DFT results

| formula | symmetry | functional | result |
|---|---|---|---|
| Si<sub>7</sub>P<sub>8</sub> | No. 11 | hybrid DFT (HSE06) | volume of the unit cell (30 atoms) 744.9 Å³ |
| HoOsGeH | No. 129 | hybrid DFT (HSE06) | volume of the unit cell (Z = 2) 119.1 Å³; volume per atom 14.89 Å³ |
| MnPdO<sub>3</sub> | No. 70 | r2SCAN+U | volume of the unit cell 935.2 Å³; number of atoms in the cell 80 |
| Rb<sub>3</sub>AuBr<sub>6</sub> | No. 71 | r2SCAN+rVV10 | volume of the unit cell (Z = 2) 694.6 Å³ |